DFT results

## mitrofanovite Pt3Te4 in R-3m
r2SCAN+rVV10 results
maximum phonon frequency: 181 1/cm
mean phonon frequency: 126 1/cm
Debye temperature from the mean lattice vibrational frequency: 242 K
largest phonon band gap: 0 1/cm
ZPE: 23.4 meV/atom
mass-specific isochoric heat capacity at 298 K: 0.154 kJ/(kg K)

## PuCoO4 in Cmmm, no. 65
r2SCAN+U results
electric field gradient Vzz at Co: 8.96 ×10²¹ V/m²
ηQ(Co): 0.52
magnitude of e²qQ/h at the Co site: 91.0 MHz
frequency of the uppermost Co NQR line: 19.0 MHz

## AlSe in P63/mmc, no. 194, at 600 kelvin
r2SCAN+rVV10 results
cutoff frequency for 50% of the phonon heat transport in 100 nm grains: 82 1/cm
cutoff frequency for 90% of the phonon heat transport in 100 nm grains: 119 1/cm

## In5Rh in I4/mcm, no. 140
r2SCAN meta-GGA results
volume per atom: 22.5 Å³/atom

## DySbI6 in C2
r2SCAN+rVV10 shifted to the HSE06 gap results
remark: 4f levels left out
photon energy hν at the 1 per micron onset of direct absorption: 3.12 eV
calculated onset energy in excess of the band gap Eg: 0.10 eV
photon energy hν at the 10 per micron onset of direct absorption: 3.23 eV
absorption coefficient at 589 nm from direct transitions: 0.00 per μm
theoretical maximum power conversion efficiency of a 0.5 μm thick solar cell from direct absorption: 3.1 %

## TiFe2O5 in C2/c, no. 15
r2SCAN+U results
bulk modulus B0: 205 GPa

## tetragonal ZrO2, [100], [001] shear strain component = +1.5%
HSE06+BSE results
index of refraction n at a wavelength of 589 nm accounting for electron-hole attraction: 2.336
lab value: ZrO2 (tetragonal, P42/nmc): refractive index = 2.05 (film, visible region, approximate)

## CuCr2O7·2H2O in P21/c
r2SCAN+rVV10 results
Cu magnetic moment: 0.71 Bohr magnetons